TiSnS4 (I-4), fixed ZrSnS4 cell by DFT-PBE (remark: doubtful: it relaxed to a cell whose proportions differ from the given one's by over 8%) → m_e* 0.64 m_0
LiI (Fm-3m), +1.5% biaxial strain in the (001) plane, other dimensions held by PBE+D3 → m_e* 0.29 m_0
Li3P (trilithium phosphide) (Fm-3m) by DFT-PBEsol → m_e* 0.45 m_0
GeC (R-3m), +2.4% uniaxial strain along [0001], other dimensions held by GFN1-xTB (tight binding) → m_e* 0.13 m_0